Computed values

Compound	Symmetry	System	Functional	Remark	Result
wurtzite magnesium telluride	P6$_3$mc	aluminum atom occupying a magnesium lattice site ($\mathrm{Al_{Mg}}$), in the growth that favours it most	r2SCAN+rVV10 with HSE06 band edges	-	ΔE$_f$(q = +1) with the Fermi energy at the VBM -1.43 eV; ΔE$_f$(q = -1) with the Fermi energy at the VBM 4.06 eV; ΔE$_f$(q = -2) with the Fermi energy at the VBM 8.12 eV
BaP$_4$Te$_2$	Pnma	sulfur atom occupying a phosphorus lattice site ($\mathrm{S_{P}}$), site 4c at 0.1 0.25 0.67, in the growth that favours it most	r2SCAN+rVV10 with HSE06 band edges	further charges may be stable	ΔE$_f$(q = +1) with the Fermi energy at the VBM 0.46 eV; ΔE$_f$(q = 0) with the Fermi energy at the VBM 1.50 eV; ΔE$_f$(q = -1) with the Fermi energy at the VBM 2.35 eV
antimonselite (antimony selenide)	-	germanium atom occupying an antimony lattice site ($\mathrm{Ge_{Sb}}$), site 4c at 0.36 0.25 0.96, in the growth that favours it most	r2SCAN+rVV10 with HSE06 band edges	-	ΔE$_f$(q = +1) with the Fermi energy at the VBM 0.21 eV; ΔE$_f$(q = 0) with the Fermi energy at the VBM 0.73 eV; ΔE$_f$(q = -1) with the Fermi energy at the VBM 1.02 eV
SrMgGe	Pnma	antisite strontium on the magnesium sublattice ($\mathrm{Sr_{Mg}}$), in the growth that favours it most	r2SCAN with HSE06 band edges	-	ΔE$_f$(q = 0) with the Fermi energy at the VBM 0.59 eV
olivine-type magnesium thioaluminate	-	magnesium vacancy ($\mathrm{V_{Mg}}$), in the growth that favours it most	r2SCAN with HSE06 band edges	further charges may be stable	ΔE$_f$(q = +4) with the Fermi energy at the VBM -0.32 eV; ΔE$_f$(q = +3) with the Fermi energy at the VBM 0.10 eV; ΔE$_f$(q = +2) with the Fermi energy at the VBM 0.36 eV; ΔE$_f$(q = +1) with the Fermi energy at the VBM 1.62 eV; ΔE$_f$(q = 0) with the Fermi energy at the VBM 2.38 eV; ΔE$_f$(q = -1) with the Fermi energy at the VBM 3.46 eV
skutterudite iridium triphosphide	Im$\bar{3}$	sulfur atom occupying a phosphorus lattice site ($\mathrm{S_{P}}$), in the growth that favours it most	r2SCAN with HSE06 band edges	-	ΔE$_f$(q = +1) with the Fermi energy at the VBM 1.19 eV; ΔE$_f$(q = 0) with the Fermi energy at the VBM 1.11 eV; ΔE$_f$(q = -1) with the Fermi energy at the VBM 1.31 eV
NbOF$_3$ (niobium oxytrifluoride)	Cmcm	chlorine atom occupying an oxygen lattice site ($\mathrm{Cl_{O}}$), in the growth that favours it most	r2SCAN+rVV10 with HSE06 band edges	further charges may be stable	ΔE$_f$(q = +1) with the Fermi energy at the VBM -2.27 eV
SrCaMgSbAs	Cmc2$_1$	lithium atom occupying a strontium lattice site ($\mathrm{Li_{Sr}}$), in the growth that favours it most	r2SCAN+rVV10 with HSE06 band edges	-	ΔE$_f$(q = 0) with the Fermi energy at the VBM 2.29 eV; ΔE$_f$(q = -1) with the Fermi energy at the VBM 2.34 eV